First-principles data

Task: estimate the DFT-r2SCAN result for Ag₃S₈V₄ in Cm.
Answer: bulk modulus 72 GPa

Q: What does rVV10 give for ClH₂I₃LuY in P3m1 ((1+1) SL)?
A: The bulk modulus is 30 GPa.

Q: What does r2SCAN+rVV10 give for GeMn₆Po₄ in I4/mmm?
A: The bulk modulus is 24 GPa.

Task: estimate the DFT-r2SCAN result for MgRhTiZn in P4mm.
Answer: bulk modulus 98 GPa

Task: estimate the DFT-r2SCAN result for NbTa₂Zr in P4/mmm.
Answer: bulk modulus 151 GPa

Q: What does DFT-r2SCAN give for Cu₃GeS₂Se₂ in Fmm2?
A: The bulk modulus is 79 GPa.

Q: What does EAM (force field) give for Ta₅Ti₂ in R3̄m?
A: The bulk modulus is 157 GPa.

In experiments on SbU (Pm-3m), the bulk modulus is 84 GPa (8-coordinate, high-pressure phase).
Task: estimate the r2SCAN+rVV10 result for CsCl-type SbU.
Answer: bulk modulus 87 GPa

Task: estimate the DFT-r2SCAN result for HfZrCoNi in Amm2.
Answer: bulk modulus 148 GPa

Task: estimate the PET-OMAD-S (machine-learned potential) result for Cd₅S₂Te₃ in R3̄m.
Answer: bulk modulus 62 GPa

Q: What does DFT-r2SCAN give for Co₂IrPt₂ in I4/mmm?
A: The bulk modulus is 255 GPa.

Q: What does DFT-r2SCAN give for GdLa₂O₃ in P3̄m1?
A: The bulk modulus is 134 GPa.